[DD-RSH-CAM] Mg3BN3 (P63/mmc), N on B's site: E(2+/1+) - E_VBM = 1.31 eV, E_CBM - E(2+/1+) = 2.23 eV, E(1+/0) - E_VBM = 1.39 eV, E_CBM - E(1+/0) = 2.15 eV, E(0/1-) - E_VBM = 3.21 eV, E_CBM - E(0/1-) = 0.33 eV
[r²SCAN with HSE06 band edges] La2O2Te (I4/mmm), Mg_{La}: E(0/1-) - E_VBM = 0.02 eV, E_CBM - E(0/1-) = 2.76 eV
[r²SCAN with HSE06 band edges] TiGeO4 (P2_1/c), Ti_{i} (remark: further charges may be stable): E(4+/3+) - E_VBM = 2.73 eV, E_CBM - E(4+/3+) = 0.49 eV
[HSE06] cuspidine-type Ga2Pr4O9, Ga_{i} (remark: 4f levels left out): E(3+/1+) - E_VBM = 2.82 eV, E_CBM - E(3+/1+) = 2.34 eV
[HSE06] O0.6La0.4 glass, Ge_{La}, mean over sites (remark: this method failed its lab check; a learned potential made the glass): E(1+/0) - E_VBM = 4.04 eV, E_CBM - E(1+/0) = 0.71 eV, E(0/1-) - E_VBM = 2.06 eV, E_CBM - E(0/1-) = 2.69 eV, E(1+/1-) - E_VBM = 3.05 eV, E_CBM - E(1+/1-) = 1.70 eV
[r²SCAN with HSE06 band edges] ZnCdHg2S4 (I-42m), V_{Zn}: E(4+/2+) - E_VBM = 0.29 eV, E_CBM - E(4+/2+) = 1.08 eV, E(2+/0) - E_VBM = 0.55 eV, E_CBM - E(2+/0) = 0.82 eV, E(0/2-) - E_VBM = 0.79 eV, E_CBM - E(0/2-) = 0.57 eV
[HSE06] Sr2In2O5 (C2/m), Mn on In's site (remark: further charges may be stable): E(2+/1+) - E_VBM = 0.30 eV, E_CBM - E(2+/1+) = 2.73 eV, E(1+/0) - E_VBM = 1.17 eV, E_CBM - E(1+/0) = 1.86 eV
[HSE06] Ca4SiN4 (P2_1/c), Al_{Si}: E(2+/1+) - E_VBM = 0.36 eV, E_CBM - E(2+/1+) = 2.10 eV, E(1+/0) - E_VBM = 0.40 eV, E_CBM - E(1+/0) = 2.06 eV, E(0/1-) - E_VBM = 0.59 eV, E_CBM - E(0/1-) = 1.88 eV
[HSE06] CuYSe2 (C2/m), Mg_{Y}: E(0/1-) - E_VBM = 0.04 eV, E_CBM - E(0/1-) = 1.93 eV
[r2SCAN] α-quartz GeO2 (P3121), F on O's site next to a vacancy of Ge (remark: F_O–v_Ge can rearrange into a lower defect): E(0/1-) - E_VBM = 2.08 eV
[HSE06] AlCu2BSe4 (I-4), Eu_{Cu}, site 2c at 0 0.5 0.25 (remark: further charges may be stable): E(1+/0) - E_VBM = 2.36 eV, E_CBM - E(1+/0) = 0.28 eV
[HSE06] tetragonal TiPbO3 (P4mm), Ru_{i} (remark: further charges may be stable): E(1+/0) - E_VBM = 1.75 eV, E_CBM - E(1+/0) = 1.37 eV